Computed values

We ran DFT-PBEsol on Sc4RuCo (I422) and found that its DOS near E_F (about ±0.2 eV) is 1.039 states/eV per atom, its Voigt–Reuss–Hill shear modulus is 24.23 GPa, its VRH-averaged elastic modulus E is 67.17 GPa, its elastic stiffness constant C11 is 152.9 GPa, its elastic stiffness constant C12 is 89.16 GPa and its elastic stiffness constant C13 is 57.35 GPa.
We ran r²SCAN+rVV10 on Ba5SnI4 (I4/m) and found that its formation enthalpy is -1.5 eV per atom.
We ran DFT-HSE06 on ZnTlSb (Pnma) and found that its calculated E_g is 0.4 eV.
We ran r²SCAN+rVV10 on TlIn2UTe4 (P2/m) and found that its magnitude of the spin contribution to the uranium magnetic moment in the presence of SOC is 2.36 μB.
We ran DFT-r2SCAN on the (100) surface plane of AuBe5-type LuCu5 (terminated by Cu over 2 Cu) and found that its electron work function is 4.4 eV.
We ran DFT-HSE06 on SrPtGe3 (I4mm) (uniaxially strained by +3.6% along [001], zero transverse strain) and found that its minimum optical phonon frequency ω_min at the Γ point (imaginary modes negative) is 89.32 cm^-1.
We ran DFT-r2SCAN on V5S8 (C2/m) and found that its formation enthalpy is -1.2 eV per atom.
When KLiCoCl4 (P21/m) is calculated with r²SCAN+U+rVV10, the energy above the hull (EAH) is 67 meV/atom and the density is 2.41 g/cc.
We ran r²SCAN+rVV10 on Si0.6B0.26Al0.14O1.8 glass (remark: a learned potential made the glass; this method failed its lab check; its conductivities tend to be low) and found that its Allen–Feldman κ at 600 K is 0.971 W m-1 K-1.
We ran r²SCAN+rVV10 on KTlSnBr6 (P-31c) and found that its main component V_zz of the EFG tensor at K is 1.06 ×10²¹ V/m², its asymmetry parameter of the electric field gradient at K is 0.00, its magnitude of C_Q(K) is 1.54 MHz, its highest ν_NQR(K) is 0.771 MHz, its main component V_zz of the EFG tensor at Tl is 4.03 ×10²¹ V/m² and its asymmetry parameter of the electric field gradient at Tl is 0.00.
When Ba6Pd5O15 (R32) is calculated with DFT-r2SCAN, the volume per atom is 15 Å³/atom.
When KLiRbIrH6 (F-43m) is calculated with DFT-r2SCAN, the minimum optical phonon frequency ω_min at the Γ point (imaginary modes negative) is -353.4 cm^-1, the one-third of the trace of the high-frequency dielectric tensor is 3.341, the long-wavelength refractive index n_∞ averaged over polarisation directions is 1.828 and the Δn (n_e − n_o) is 0.000.
We ran DFT-r2SCAN on Mg2Pt3Ga5 (Cmc21) and found that its 5d-projected local density of states at the Fermi level per eV per platinum atom is 0.28, its 4s-projected local density of states at the Fermi level per eV per gallium atom is 0.094 and its 4p-projected local density of states at the Fermi level per eV per gallium atom is 0.49.
When W2Rh3B5 (Imm2) is calculated with DFT-r2SCAN, the average Bader volume of W is 12.4 Å^3, the average Bader volume of Rh is 15.0 Å^3 and the average Bader volume of B is 7.1 Å^3.
We ran MACE-MPA-0 (machine-learned potential) on ZnCdAs2O7 (Cc) and found that its max. Γ phonon freq. (computed cell) is 878.7 cm^-1.
We ran DFT-r2SCAN on SrCaZnP2 (Cmc21) and found that its volume per atom is 23 Å³/atom.
When Ag2V2O7 (C2/m) is calculated with DFT-r2SCAN, the average Bader volume of Ag is 17.4 Å^3, the average Bader volume of V is 7.6 Å^3 and the average Bader volume of O is 15.9 Å^3.
We ran DFT-r2SCAN on Gd3GaS6 (Cmc21) and found that its Weiss temperature θ_W is -6.9 K.
We ran r²SCAN+U on BaMn2O4 (Pbcn) and found that its maximum local moment m_max is 3.23 μB, its saturation magnetization is 0.00 T and its ferromagnetic stabilization energy relative to the lowest competing magnetic order is -76 meV per magnetic atom.
We ran r²SCAN+rVV10 on Sr19In8N7 (Fm-3m) and found that its shortest Sr–N bond length is 2.48 Å and its In–In nearest-neighbor distance is 3.14 Å.
We ran HSE06 + SOC on galena (PbS) (Fm-3m) and found that its n_i(300 K) is 1.1e+16 cm^-3, its n_i(600 K) is 6.4e+17 cm^-3 and its n_i(900 K) is 3.6e+18 cm^-3.
When the (101) surface plane of monoclinic CuO is calculated with r²SCAN+U+rVV10, the specific surface energy is 1.6 J m-2.
We ran DFT-r2SCAN on Ti2Rh5Ir (Amm2) and found that its bandgap calculated with spin–orbit coupling (SOC) is 0.00 eV.
We ran DFT-HSE06 on Mn2FeSn (F-43m) (remark: without LO-TO splitting) and found that its maximum zone-center phonon frequency (no LO-TO splitting) is 196 cm^-1.